Task: estimate the r2SCAN+rVV10 result for vacancy-ordered double perovskite Cs2PdI6.
Answer: B/G ratio 1.96, longitudinal acoustic velocity 2.20 km s⁻¹, speed of sound (transverse waves) 1.21 km s⁻¹, vm 1.35 km s⁻¹, Debye temp. 118 K and lower limit of lattice thermal conductivity 0.22 W/m·K

Task: estimate the r2SCAN result for orthorhombic Sc3MnPd2 (space group Pmmm, orthorhombic) (remark: metallic, and in good metals electrons carry most of the heat).
Answer: B/G ratio 2.31, longitudinal acoustic velocity 4.93 km s⁻¹, speed of sound (transverse waves) 2.58 km s⁻¹, vm 2.89 km s⁻¹, Debye temp. 327 K and lower limit of lattice thermal conductivity 0.81 W/m·K

Q: What does r2SCAN give for tetragonal Hf2ZrTaN (space group P4/mmm, tetragonal) (remark: metallic, and in good metals electrons carry most of the heat)?
A: The B/G ratio is 1.75, the longitudinal acoustic velocity is 5.01 km s⁻¹, the speed of sound (transverse waves) is 2.85 km s⁻¹, the vm is 3.17 km s⁻¹, the Debye temp. is 362 K and the lower limit of lattice thermal conductivity is 0.88 W/m·K.

Q: What does r2SCAN+rVV10 give for orthorhombic GaGeBr (space group Cmcm, orthorhombic)?
A: The B/G ratio is 1.41, the longitudinal acoustic velocity is 3.36 km s⁻¹, the speed of sound (transverse waves) is 2.03 km s⁻¹, the vm is 2.24 km s⁻¹, the Debye temp. is 224 K and the lower limit of lattice thermal conductivity is 0.46 W/m·K.

Q: What does r2SCAN give for Ca4Rh2Ag (space group I4/mmm) (remark: metallic, and in good metals electrons carry most of the heat)?
A: The B/G ratio is 2.20, the longitudinal acoustic velocity is 4.22 km s⁻¹, the speed of sound (transverse waves) is 2.24 km s⁻¹, the vm is 2.51 km s⁻¹, the Debye temp. is 258 K and the lower limit of lattice thermal conductivity is 0.58 W/m·K.

Q: What does r2SCAN give for orthorhombic V12MnGe3 (space group Pmmm, orthorhombic) (remark: metallic, and in good metals electrons carry most of the heat)?
A: The B/G ratio is 1.94, the longitudinal acoustic velocity is 6.59 km s⁻¹, the speed of sound (transverse waves) is 3.64 km s⁻¹, the vm is 4.06 km s⁻¹, the Debye temp. is 512 K and the lower limit of lattice thermal conductivity is 1.4 W/m·K.

Task: estimate the r2SCAN result for tetragonal SrRuSi (space group P4/nmm, tetragonal) (remark: metallic, and in good metals electrons carry most of the heat).
Answer: B/G ratio 1.14, longitudinal acoustic velocity 3.89 km s⁻¹, speed of sound (transverse waves) 2.47 km s⁻¹, vm 2.72 km s⁻¹, Debye temp. 275 K and lower limit of lattice thermal conductivity 0.57 W/m·K

Task: estimate the r2SCAN result for hexagonal ErCo3Ga2 (space group P6/mmm, hexagonal) (remark: metallic, and in good metals electrons carry most of the heat).
Answer: B/G ratio 2.19, longitudinal acoustic velocity 4.89 km s⁻¹, speed of sound (transverse waves) 2.60 km s⁻¹, vm 2.91 km s⁻¹, Debye temp. 355 K and lower limit of lattice thermal conductivity 0.94 W/m·K